[r2SCAN+rVV10] YCuTe₂ (space group P3m1): volume of the unit cell (4 atoms) = 111.1 Å³
[PET-MAD-S 1.6 (machine-learned potential)] Ac₂Lu₂Te₃S₃ (space group Cm): cell volume V = 592.4 Å³, number of formula units Z = 2, volume per atom = 29.62 Å³
[DFT-PBE] KAlSn₅ (space group Cmc2₁): unit cell volume = 915.9 Å³, number of formula units Z = 4
[PET-OMat-S (machine-learned potential)] Hf₃ZrO₈ (space group Amm2): cell volume V = 271.8 Å³, number of formula units Z = 2
[MACE-MPA-0 (machine-learned potential)] Sn₂RuTaO₆ (space group Fm3̄m): unit cell volume (Z = 4) = 526.4 Å³
[DFT-r2SCAN] Sc₄TiTaMo₄C₁₀ (space group R3m): unit cell volume (hexagonal axes) = 659.4 Å³, number of atoms in the cell = 60
[DFT-r2SCAN] In (space group Cmcm): unit cell volume = 106.6 Å³, number of atoms in the cell = 4
[DFT-HSE06] Mg₂Hg₂SSe₃ (space group R3m): volume of the conventional unit cell (hexagonal axes) = 647.5 Å³, number of formula units Z = 3, volume per atom = 26.98 Å³